Computed values

With r2SCAN+rVV10, we obtain for tetragonal Na2CaBr4 (space group I4/mmm) a self-trapping energy E_ST of a hole of 0.54 eV, a self-trapped hole level depth of 1.83 eV and an activation energy for hole hopping of 0.11 eV. Calculations on orthorhombic Sn(OH)F (space group P212121) with r2SCAN+rVV10 yield a self-trapping energy E_ST of a hole of 0.22 eV and a self-trapped hole level depth of 1.35 eV.